First-principles data

orthorhombic MgV₂O₅ (space group Cmcm, No. 63) by r2SCAN+D3(BJ) => conventional cell volume 399.1 Å³, number of atoms in the cell 32, volume per atom 12.47 Å³
tetragonal SrRu₂GeP (space group I4mm, No. 107) by HISS+SOC => cell volume V (Z = 2) 180.7 Å³, volume per atom 18.07 Å³
GaAlN2 (space group P3m1) by r2SCAN+rVV10 => unit cell volume 43.45 Å³, number of atoms in the cell 4
monoclinic ScGa₂PO₇ (space group Cm, No. 8) by DFT (LDA) => volume of the unit cell 251.0 Å³, number of atoms in the cell 22